Computed values

Calculations on AgSnSb (space group F-43m) with DFT-r2SCAN yield a cell volume (12 atoms) of 315.7 Å³. With DFT-HSE06, we obtain for FeLaO6Te (space group P-31c) a cell volume (18 atoms) of 243.4 Å³. Calculations on C3GeSnZr3 (space group Pmm2) with r2SCAN+rVV10 yield a cell volume (8 atoms) of 150.0 Å³ and a volume per atom of 18.75 Å³. With DFT-PBEsol, we obtain for Cd3Hg5Te8 (space group R3m) a conventional cell volume (hexagonal axes) of 1655 Å³ and a number of formula units Z of 3. With r2SCAN+rVV10, we obtain for Na2Sn3ON2 (space group Cm) a conventional cell volume (16 atoms) of 310.4 Å³. Calculations on Al2Co2NiTi (space group Amm2) with EAM (force field) yield a volume of the unit cell (Z = 2) of 164.1 Å³. Calculations on HfN3Zr2 (space group I4/mmm) with DFT-PBE yield a unit cell volume of 143.8 Å³ and a number of atoms in the cell of 12. Calculations on AlGa5N4P2 (space group P3m1) with HISS yield a unit cell volume (12 atoms) of 163.6 Å³. With DFT-r2SCAN, we obtain for LiAcSb2 (space group P4/nmm) a volume of the unit cell (Z = 2) of 231.1 Å³. Calculations on LiClO4 (lithium perchlorate) (space group Pnma) with revPBE yield a unit cell volume (24 atoms) of 336.7 Å³. With DFT-PBEsol, we obtain for Ti2FeAl3 (space group P63/mmc) a unit cell volume (Z = 2) of 174.0 Å³. Calculations on Nb6Ni16Si7 (space group Fm-3m) with DFT-r2SCAN yield a unit cell volume of 1394 Å³ and a number of atoms in the cell of 116. With DFT-PBEsol, we obtain for Ag2Ce2O2STe (space group Imma) a cell volume V of 602.0 Å³, a number of atoms in the cell of 32 and a volume per atom of 18.81 Å³. With DFT-r2SCAN, we obtain for HgRh2S4 (space group P-3m1) a unit cell volume of 292.3 Å³ and a number of formula units Z of 2. Calculations on As2AuCs5 (space group R-3m) with DFT-PBEsol yield a unit cell volume (hexagonal axes, Z = 3) of 921.7 Å³. With DFT-r2SCAN, we obtain for Tl3PbSe4 (space group Pm-3m) a volume of the unit cell (8 atoms) of 223.2 Å³.